DFT results

| compound | functional | unit cell volume [Å³] | number of atoms in the cell |
|---|---|---|---|
| rock-salt lanthanum monosulfide | r2SCAN+rVV10 | 201.8 | 8 |